DFT results

AlIn2ScN4 (space group R3m) by DFT-PBEsol => mean electron mass 0.38 electron masses
TaIrO4 (space group I41md) by OFR2 => mean electron mass 3.15 electron masses
VNd7O4Se8 (space group Pbam) by DFT-r2SCAN => mean electron mass 16.00 electron masses
Na2CN2 (space group C2/m), +2% biaxial strain in the (001) plane by TASK => mean electron mass 0.70 electron masses